Calculations on Cu3NiO6 (R-3) with r2SCAN+U yield a net magnetic moment of 1.98 μB/formula unit.
Calculations on VReFe4 (F-43m) with rMS-RPBEl (remark: doubtful; another spin order may be lower) yield a magnetic moment of 6.20 μB/formula unit.
Calculations on ThMg2P2 (P-3m1) with r²SCAN yield a magnetic moment per formula unit of 0.00 μB.
Calculations on Y2Mn3NiSi4 (P-4m2) with r²SCAN (remark: another spin order may be lower) yield a net moment per formula unit of 8.3 μB.